Computed values

We ran r2SCAN with spin–orbit coupling on RaNaPO<sub>4</sub> in P3m1 and found that its VB spin splitting is 0.00 meV and its conduction-electron spin splitting is 0.00 meV.
When As<sub>2</sub>Cl<sub>4</sub>F<sub>6</sub> in P4/n is calculated with r2SCAN with spin–orbit coupling, the VB spin splitting is 0.00 meV, the linear-in-k valence-band spin-splitting parameter is 0.00 eV Å, the conduction-electron spin splitting is 0.00 meV and the spin-splitting parameter α of the conduction band is 0.00 eV Å.
We ran r2SCAN with spin–orbit coupling on SnCsBrCl<sub>2</sub> in I4/mcm and found that its VB spin splitting is 0.00 meV, its linear-in-k valence-band spin-splitting parameter is 0.00 eV Å, its conduction-electron spin splitting is 0.00 meV and its spin-splitting parameter α of the conduction band is 0.00 eV Å.
When C5H5Br5 in P21/c is calculated with r2SCAN with spin–orbit coupling, the VB spin splitting is 0.00 meV, the linear-in-k valence-band spin-splitting parameter is 0.00 eV Å, the conduction-electron spin splitting is 0.00 meV and the spin-splitting parameter α of the conduction band is 0.00 eV Å.
When Al<sub>2</sub>BaTeO<sub>6</sub> in C2/c is calculated with r2SCAN with spin–orbit coupling, the VB spin splitting is 0.00 meV, the linear-in-k valence-band spin-splitting parameter is 0.00 eV Å, the conduction-electron spin splitting is 0.00 meV and the spin-splitting parameter α of the conduction band is 0.00 eV Å.
We ran r2SCAN with spin–orbit coupling on Cs3TaF8 in P63mc and found that its VB spin splitting is 0.00 meV and its conduction-electron spin splitting is 0.00 meV.
We ran r2SCAN with spin–orbit coupling on C14H8ClCrHgNO3 in P21 and found that its VB spin splitting is 6 meV, its linear-in-k valence-band spin-splitting parameter is 0.10 eV Å and its conduction-electron spin splitting is 1 meV.
We ran r2SCAN with spin–orbit coupling on β-TeO<sub>2</sub> in Pbca and found that its VB spin splitting is 0.00 meV, its linear-in-k valence-band spin-splitting parameter is 0.00 eV Å, its conduction-electron spin splitting is 0.00 meV and its spin-splitting parameter α of the conduction band is 0.00 eV Å.